Q: What does HSE06 give for monoclinic C₁₀H₁₈BaN₂O₁₈ (space group C2/m)?
A: The computed smallest valence-to-conduction band separation at the same k-point is 5.10 eV and the bandgap calculated with spin–orbit coupling (SOC) is 4.89 eV.